Calculated properties

We ran r²SCAN+rVV10 on GaAlF6 (Imma) and found that its volume of the conventional unit cell is 473.0 Å³, its number of formula units Z is 4 and its volume per atom is 14.78 Å³.
We ran SevenNet-l3i5 (machine-learned potential) on monoclinic HfO2 (#12) and found that its volume of the conventional unit cell (18 atoms) is 264.9 Å³ and its volume per atom is 14.71 Å³.